VNi7 (space group Amm2) was studied in GGA-PBEsol, where its unit-cell volume equals 168.8 Å³ and its number of formula units Z equals 2. Within r²SCAN+D3(BJ)-ATM, Rb2Ba2BiSb (space group P-4m2) is found to have a conventional cell volume (12 atoms) of 596.0 Å³. Within r²SCAN+rVV10, In$_8$BeZn$_4$CdPbSe$_{20}$ (space group I$\bar{4}$, #82) is found to have a conventional cell volume (Z = 2) of 1857 Å³. Li2SnCl6 (space group P-31c) was studied in r²SCAN, where its unit cell volume (18 atoms) equals 401.4 Å³. SiGe (space group P63/mmc) was studied in DFT-LDA, where its unit-cell volume (4 atoms) equals 68.96 Å³ and its volume per atom equals 17.24 Å³. Cu$_2$Rh$_4$Sc$_2$B (space group I4/mmm, #139) was studied in r²SCAN+SOC, where its unit-cell volume (18 atoms) equals 244.8 Å³. C$_5$H$_5$NS (space group P2$_1$/c, #14) was studied in r²SCAN+rVV10, where its volume of the conventional unit cell equals 490.6 Å³ and its number of atoms in the cell equals 48. Within SevenNet-l3i5 (machine-learned potential), MgSnN2 (space group R3m) is found to have a cell volume V (hexagonal axes, 12 atoms) of 174.2 Å³ and a volume per atom of 14.52 Å³. OsTaLiSi (space group F$\bar{4}$3m, #216) was studied in SCAN, where its unit-cell volume equals 215.8 Å³, its number of atoms in the cell equals 16 and its volume per atom equals 13.49 Å³. Within GGA-PBEsol, AgCu$_3$Mg$_4$Ba$_4$ (space group I4mm, #107) is found to have a unit-cell volume of 688.5 Å³, a number of formula units Z of 2 and a volume per atom of 28.69 Å³. Within rigid-ion Morse (force field), Ba2ZrTiO6 (space group Pmm2) (remark: doubtful) is found to have a volume of the unit cell of 138.5 Å³ and a number of formula units Z of 1. BaSr2Sc6Zr6Sb6S3 (space group Pmmn) was studied in r²SCAN, where its unit cell volume equals 1182 Å³ and its number of atoms in the cell equals 48. Within GGA-PBEsol, Zr$_3$HfBa$_4$S$_{12}$ (space group P$\bar{1}$, #2) is found to have a volume of the conventional unit cell (20 atoms) of 483.2 Å³ and a volume per atom of 24.16 Å³. TlCoTiF7 (space group Cmcm) was studied in PBE+U, where its unit cell volume (Z = 4) equals 558.0 Å³ and its volume per atom equals 13.95 Å³. Within WC, Cd$_3$Hg$_2$S$_4$Se (space group R3m, #160) is found to have a unit cell volume (hexagonal axes) of 785.0 Å³ and a number of formula units Z of 3. Within PET-OMat-S (machine-learned potential), Pt2Au2CdGe (space group P-6m2) is found to have a cell volume V (Z = 1) of 104.8 Å³. BaSiOS$_2$ (space group P2$_1$, #4) was studied in r²SCAN+rVV10, where its cell volume V equals 239.1 Å³ and its number of formula units Z equals 2. Within GGA-PBE, SnGe4Si (space group P3m1) is found to have a volume of the conventional unit cell of 155.1 Å³ and a number of formula units Z of 1. Within rVV10, C$_{11}$H$_8$BrN$_3$O (space group P$\bar{1}$, #2) is found to have a conventional cell volume of 500.3 Å³ and a number of atoms in the cell of 48. Within r²SCAN, FeZrSi (space group P$\bar{6}$2m, #189) is found to have a unit cell volume (9 atoms) of 138.0 Å³. Within r²SCAN, Zn$_2$Ag$_5$Cu (space group Amm2, #38) is found to have a unit cell volume of 251.5 Å³ and a number of atoms in the cell of 16. MgAgInAl (space group Cm) was studied in DFT-LDA, where its unit cell volume (Z = 2) equals 162.1 Å³. Within r²SCAN, cadmium metagermanate ilmenite is found to have a unit-cell volume (hexagonal axes) of 339.6 Å³, a number of formula units Z of 6 and a volume per atom of 11.32 Å³. Within HSE, CdPd$_2$Sc (space group Fm$\bar{3}$m, #225) is found to have a volume of the conventional unit cell (Z = 4) of 279.7 Å³. gamma′-Ni$_3$Ti was studied in DFT-LDA, where its unit cell volume (Z = 1) equals 43.55 Å³ and its volume per atom equals 10.89 Å³. Within DFT-LDA, copper monoxide (space group P4$_2$/mmc, #131) is found to have a volume of the unit cell of 41.40 Å³ and a number of formula units Z of 2. Within r²SCAN+SOC, Cu$_2$Ta (space group P6/mmm, #191) is found to have a volume of the conventional unit cell of 40.42 Å³ and a number of atoms in the cell of 3. In$_3$Ca$_4$Ge (space group P4/mmm, #123) was studied in r²SCAN, where its unit-cell volume equals 217.0 Å³, its number of atoms in the cell equals 8 and its volume per atom equals 27.13 Å³. TiWCSi (space group R3m, #160) was studied in r²SCAN, where its unit cell volume (hexagonal axes, 12 atoms) equals 156.8 Å³. Within vdW-DF-cx, MoMg$_3$O$_6$ (space group R$\bar{3}$, #148) is found to have a volume of the conventional unit cell (hexagonal axes) of 655.2 Å³ and a number of formula units Z of 6. Cu10AlPt (space group P-62m) was studied in GGA-PBEsol, where its cell volume equals 143.2 Å³, its number of formula units Z equals 1 and its volume per atom equals 11.94 Å³. Within r²SCAN, In$_2$ZnIrBa (space group P4/mmm, #123) is found to have a unit cell volume of 132.2 Å³, a number of atoms in the cell of 5 and a volume per atom of 26.43 Å³.